DFT results

| Crystal | Symmetry | System | Functional | Electronic specific heat coefficient C_el/T [mJ/(mol K²)] |
|---|---|---|---|---|
| Ti2NbCo | Cmmm | - | PBEsol+DMFT | 11.796 |
| Fe2 Pt2 V1 | C2/m | under uniaxial strain of +1% in the [010] direction | PBEsol+DMFT | 52.65 |